ZnHf4Se8 (space group F-43m, #216) (element: Hf) was studied in r²SCAN, where its mean screening shift of the Hf 4f7/2 core level equals -0.23 eV.